DFT results

According to PBEsol+DMFT, Co6IrTa [P4/mmm, no. 123] has a highest long-lived on-site d-electron moment in the paramagnetic (PM) phase of 0.426 μ_B, a largest unscreened (instantaneous) d-shell local moment of 1.527 μ_B and a mass enhancement m*/m of 1.576. At the PBEsol+DMFT level, the neutral B interstitial (B_{i}) in Ni5Si [Pmmn, no. 59] (24-atom cell) shows a highest long-lived on-site d-electron moment in the paramagnetic (PM) phase of 0.141 μ_B and a largest unscreened (instantaneous) d-shell local moment of 1.017 μ_B.